Simulation summary

When a neutral Mo vacancy in WMo in Cmmm (Mo-rich) is calculated with r2SCAN, the ΔE<sub>f</sub> without atomic relaxation is 3.43 eV and the ΔM<sub>net</sub> is 0.0 μ_B.

We ran r²SCAN+rVV10 on SrHg(111) (Pm-3m)/InSe(0001) (R3m) (remark: this method failed a lab check: work of separation) and found that its W<sub>sep</sub> is 0.99 J/m².

When HfSi<sub>2</sub>O<sub>6</sub> in C2/c, monoclinic is calculated with r2SCAN, the maximum phonon frequency is 1195 cm^-1, the highest long-wavelength LO phonon frequency ω<sub>LO</sub> is 1195 cm^-1, the DOS-weighted average phonon frequency ω<sub>av</sub> is 498 cm^-1, the Debye temp. (from avg. phonon frequency) is 955 K, the largest phonon band gap is 0 cm^-1 and the ZPE is 92.6 meV/atom.

We ran r²SCAN+rVV10 on HfZrFeNi in Amm2 and found that its heat of formation is -0.16 eV atom⁻¹.

When spinel CuCr<sub>2</sub>S<sub>4</sub> is calculated with r2SCAN, the plasma frequency ω<sub>p</sub> is 1.69 eV, the Fermi velocity v<sub>F</sub> (rms) is 2.51 ×10⁵ m/s, the product of electrical resistivity ρ and carrier mean free path λ is 47.6 ×10⁻¹⁶ Ω m² and the transport spin polarization is 37 %.

When BaCa<sub>2</sub>Bi<sub>2</sub> in P-3m1, trigonal is calculated with LDA, the lowest zone-center optical phonon frequency (negative if imaginary) is 55.40 cm^-1.

When Nb<sub>4</sub>CuGaC<sub>2</sub> in P-6m2, hexagonal is calculated with PBEsol, the lowest zone-center optical phonon frequency (negative if imaginary) is 73.24 cm^-1.

When tetragonal Cs₂PdI₂Cl₄ in I4/mmm is calculated with r²SCAN+rVV10 shifted to the HSE06 gap, the ordinary index n<sub>o</sub> at 589 nm (E ⊥ c) is 2.18 and the real part of the refractive index for E ∥ c at 589 nm is 3.03.

We ran DD-RSH-CAM on a V<sub>O</sub> center in Ba<sub>3</sub>Lu<sub>4</sub>O<sub>9</sub> in R3, rhombohedral (at (0.0, 0.54, 0.58) on the 9b Wyckoff position) (remark: further charges may be stable) and found that its charge-state transition level (2+/+) referenced to the VBM is 4.11 eV, its charge-state transition level (2+/+) under the CBM is 2.31 eV, its charge-state transition level (+/0) referenced to the VBM is 4.89 eV and its charge-state transition level (+/0) under the CBM is 1.53 eV.

When HfNbMn in Imma, orthorhombic is calculated with r2SCAN, the plasma frequency ω<sub>p</sub> is 2.10 eV, the Fermi velocity v<sub>F</sub> (rms) is 2.35 ×10⁵ m/s, the product of electrical resistivity ρ and carrier mean free path λ is 29.2 ×10⁻¹⁶ Ω m², the minimum plasma energy ħω_p is 1.82 eV, the ω<sub>p</sub>,max is 2.23 eV and the ρλ along the most favorable axis is 25.8 ×10⁻¹⁶ Ω m².

We ran r2SCAN on LaBiCu<sub>2</sub>O<sub>2</sub>Te<sub>2</sub> in P4mm, tetragonal and found that its effective mass of holes in the a–b plane is 0.42 m_e and its m<sub>h</sub>* (∥ c) is 7.2 m_e.

We ran PBEsol on NaLiCoS<sub>2</sub> in Cm, monoclinic and found that its modulus of rigidity (Hill average) is 27.64 GPa, its E<sub>VRH</sub> is 68.81 GPa, its frequency of the highest optical mode at Γ in the computed cell is 498.9 cm^-1, its maximum local spin moment is 1.870 μ_B, its Poisson's ratio (Voigt–Reuss–Hill average) is 0.245 and its v<sub>L</sub> (polycrystal) is 5.161 km/s.

We ran r²SCAN+U on FrCuNiF6 in Imma and found that its zz component of the Fr electric-field-gradient tensor in its principal axis system is -0.47 ×10²¹ V/m², its EFG asymmetry parameter η at the Fr site is 0.19, its zz component of the Cu electric-field-gradient tensor in its principal axis system is 4.98 ×10²¹ V/m², its EFG asymmetry parameter η at the Cu site is 0.04, its Cu quadrupolar coupling magnitude is 26.5 MHz and its highest NQR transition frequency for Cu is 13.2 MHz.

When Hf2Zr2Co2In5 in P2/m is calculated with r2SCAN, the DOS at E<sub>F</sub> is 0.31 per eV per atom.

We ran r2SCAN on ZrCoCuIn in F-43m and found that its 11 component of the elastic stiffness tensor in Voigt notation is 192 GPa, its 12 component of the elastic stiffness tensor in Voigt notation is 98.8 GPa and its 44 component of the elastic stiffness tensor in Voigt notation is 88.1 GPa.

When PbGa<sub>4</sub>S<sub>7</sub> in Pc, monoclinic is calculated with r2SCAN, the energy above the ground-state hull is 0.0 meV/atom, the cohesive energy of the solid is 3.72 eV atom⁻¹, the density ρ is 4.18 g/cm³ and the SOC-corrected formation energy is -0.797 eV atom⁻¹.